amorphous Si69P16B15 oxide by r2SCAN+rVV10 (remark: a learned potential made the glass; the cells have voids; this method failed its lab check; its conductivities tend to be low) → 600 K thermal conductivity by the Allen-Feldman (AF) method 0.964 W m-1 K-1
amorphous Ge33In11Te56 by r2SCAN+rVV10 (remark: a learned potential made the glass; this method failed its lab check; its conductivities tend to be low) → 600 K thermal conductivity by the Allen-Feldman (AF) method 0.153 W m-1 K-1